{"compound": "Sr2ScVO6", "space_group": "No. 225", "method": "r2SCAN+rVV10", "unit-cell volume [Å³]": 484.8, "number of atoms in the cell": 40}
{"compound": "Ca6AgGa5", "space_group": "No. 65", "method": "PBEsol", "volume of the unit cell (Z = 2) [Å³]": 567.9}
{"compound": "Ga2HfTaN5", "space_group": "No. 7", "method": "r2SCAN", "volume of the conventional unit cell (36 atoms) [Å³]": 414.4}
{"compound": "VNb2N3", "space_group": "No. 12", "method": "PBEsol", "cell volume V [Å³]": 237.8, "number of formula units Z": 4}
{"compound": "MgYAu2Cd2", "space_group": "P-3m1", "method": "LDA", "unit cell volume [Å³]": 118.5, "number of formula units Z": 1, "volume per atom [Å³]": 19.74}
{"compound": "ScOsO4", "space_group": "No. 109", "method": "r2SCAN", "conventional cell volume [Å³]": 274.1, "number of formula units Z": 4}
{"compound": "BaAsO3", "space_group": "Fm-3m", "method": "HSE06", "unit cell volume (40 atoms) [Å³]": 517.3}
{"compound": "KAgBr3", "space_group": "No. 167", "method": "r2SCAN+rVV10", "conventional cell volume (hexagonal axes, 30 atoms) [Å³]": 879.3}